DFT results

Within r2SCAN+rVV10, Cu2MgI4 (I-42m) is found to have a volume of the unit cell of 442.7 Å³ and a number of atoms in the cell of 14.
Within DFT (PBEsol), Al2 As2 Cd1 O2 Zn1 (P2₁) is found to have a volume of the unit cell (16 atoms) of 278.2 Å³.